When the (130) surface of ZrReN3 (Cmcm) is calculated with DFT (r2SCAN), the work function φ is 3.37 eV.

We ran r2SCAN with HSE06 band edges on a Li substitutional on Zn in chalcopyrite zinc germanium phosphide (growth conditions giving the lowest defect formation energy) and found that its E_form at the VBM (q = 0) is 1.23 eV and its E_form at the VBM (q = -1) is 1.26 eV.